Th₂Cs₂O₅ (C2/m, No. 12); r2SCAN+rVV10; E_form: -3.2 eV/atom
WHf₂TaO₈ (Cmm2, No. 35); r2SCAN; E_form: -3.0 eV/atom